1. LiAcI4 (C2/m): r²SCAN+rVV10 cell volume (12 atoms) 503.3 Å³
2. Mo3Pt5 (Cmmm): r²SCAN unit cell volume 243.5 Å³, number of formula units Z 2